## tetragonal PdAu2Zn (I-4m2, #119)
r2SCAN results
frequency of the lowest Γ-point optical mode (negative values denote imaginary frequencies): 92.85 1/cm
phonon-limited basal-plane resistivity at room temperature: 6.945 μΩ cm
phonon contribution to the c-axis resistivity at room temperature: 3.332 μΩ cm
electron-phonon interaction constant lambda: 0.228
electron MFP at room temperature: 22.35 nm

## orthorhombic Cd3Se2Te (Pmm2, #25)
PBEsol results
frequency of the lowest Γ-point optical mode (negative values denote imaginary frequencies): 26.90 1/cm
Tr(κ_L)/3 at room temperature: 3.958 W/m-K
isotropic average of the lattice thermal conductivity tensor at room temperature in the absence of isotopic disorder: 3.995 W/m-K

## rhombohedral Fr4ZnAs2 (R-3m, #166), using the Fr4ZnP2 cell parameters
r2SCAN results
frequency of the lowest Γ-point optical mode (negative values denote imaginary frequencies): 22.84 1/cm

## Mn2GaSi (P4/mmm)
optPBE-vdW results
frequency of the lowest Γ-point optical mode (negative values denote imaginary frequencies): 119.6 1/cm

## rhombohedral CsLi2BiBr6 (R-3, #148), ε_biax = +1% in the (10-10) plane, all other strains zero
r2SCAN results
frequency of the lowest Γ-point optical mode (negative values denote imaginary frequencies): 29.38 1/cm
⟨ε_∞⟩: 2.988
static refractive index n(0) averaged over directions: 1.729

## monoclinic Nb2Mo4IrAl (Pm, #6)
PBEsol results
frequency of the lowest Γ-point optical mode (negative values denote imaginary frequencies): 100.8 1/cm

## trigonal Cu2HfP2 (P-3m1, #164)
r2SCAN results
frequency of the lowest Γ-point optical mode (negative values denote imaginary frequencies): 109.5 1/cm

## tetragonal Mn2AlGe (I4mm, #107), uniaxial strain ε = +1% along [110]
r2SCAN results
frequency of the lowest Γ-point optical mode (negative values denote imaginary frequencies): 114.6 1/cm